Computed values

formula; space group; functional; result
Bi2MnSe4; C2/m; r²SCAN+rVV10; single-crystal elastic constant C46 -0.4 GPa
ZnAl4O7; C2/c; DFT (r2SCAN); "single-crystal elastic constant C44 88.6 GPa; single-crystal elastic constant C55 83.7 GPa; single-crystal elastic constant C66 31.3 GPa; single-crystal elastic constant C15 25.2 GPa; single-crystal elastic constant C25 11.2 GPa; single-crystal elastic constant C35 -24.3 GPa"
WO2(TeO3); Cc; DFT (r2SCAN); single-crystal elastic constant C46 -11.2 GPa
LaRuGe; I4/mmm; DFT (r2SCAN); "single-crystal elastic constant C11 171 GPa; single-crystal elastic constant C12 50.4 GPa; single-crystal elastic constant C13 36.7 GPa; single-crystal elastic constant C33 73.4 GPa; single-crystal elastic constant C44 20.1 GPa; single-crystal elastic constant C66 95.6 GPa"
Ti4Ir2Pd3; C2/m; DFT (r2SCAN); single-crystal elastic constant C46 0.0 GPa
MgNiP4O12; C2/c; r²SCAN+U; "single-crystal elastic constant C11 98.5 GPa; single-crystal elastic constant C12 36.6 GPa; single-crystal elastic constant C13 39.9 GPa; single-crystal elastic constant C22 149 GPa; single-crystal elastic constant C23 66.6 GPa; single-crystal elastic constant C33 120 GPa"
C6H6OS4; Cc; r²SCAN+rVV10; "single-crystal elastic constant C44 4.4 GPa; single-crystal elastic constant C55 8.3 GPa; single-crystal elastic constant C66 3.2 GPa; single-crystal elastic constant C15 0.1 GPa; single-crystal elastic constant C25 2.6 GPa; single-crystal elastic constant C35 -0.7 GPa"
ZnIn3AsTe4; P1; r²SCAN+rVV10; "single-crystal elastic constant C45 0.2 GPa; single-crystal elastic constant C46 0.5 GPa; single-crystal elastic constant C56 0.5 GPa"
KTl; Cmce; DFT (r2SCAN); "single-crystal elastic constant C44 7.1 GPa; single-crystal elastic constant C55 9.1 GPa; single-crystal elastic constant C66 0.6 GPa"
MoNiB2; Pnma; DFT (r2SCAN); "single-crystal elastic constant C11 539 GPa; single-crystal elastic constant C12 217 GPa; single-crystal elastic constant C13 155 GPa; single-crystal elastic constant C22 529 GPa; single-crystal elastic constant C23 206 GPa; single-crystal elastic constant C33 344 GPa"
YFe6Ga6; Immm; DFT (r2SCAN); "single-crystal elastic constant C11 242 GPa; single-crystal elastic constant C12 60.8 GPa; single-crystal elastic constant C13 84.6 GPa; single-crystal elastic constant C22 261 GPa; single-crystal elastic constant C23 48.3 GPa; single-crystal elastic constant C33 249 GPa"
Sr2CoRuO6; C2/m; r²SCAN+U; "single-crystal elastic constant C11 237 GPa; single-crystal elastic constant C12 118 GPa; single-crystal elastic constant C13 95.2 GPa; single-crystal elastic constant C22 243 GPa; single-crystal elastic constant C23 122 GPa; single-crystal elastic constant C33 334 GPa"
stannite-type Cu2ZnSiS4; -; DFT (r2SCAN); "single-crystal elastic constant C11 122 GPa; single-crystal elastic constant C12 73.3 GPa; single-crystal elastic constant C13 71.4 GPa; single-crystal elastic constant C33 119 GPa; single-crystal elastic constant C44 52.4 GPa; single-crystal elastic constant C66 52.2 GPa"
NaAuGe; Imm2; DFT (r2SCAN); "single-crystal elastic constant C44 24.7 GPa; single-crystal elastic constant C55 29.4 GPa; single-crystal elastic constant C66 19.2 GPa"
Sr2Au3Zn4Ga; P-4m2; DFT (r2SCAN); "single-crystal elastic constant C11 96.3 GPa; single-crystal elastic constant C12 39.2 GPa; single-crystal elastic constant C13 69.4 GPa; single-crystal elastic constant C33 92.1 GPa; single-crystal elastic constant C44 21.3 GPa; single-crystal elastic constant C66 11.2 GPa"
BaCdS2; Pnma; r²SCAN+rVV10; "single-crystal elastic constant C44 30.6 GPa; single-crystal elastic constant C55 13.3 GPa; single-crystal elastic constant C66 27.4 GPa"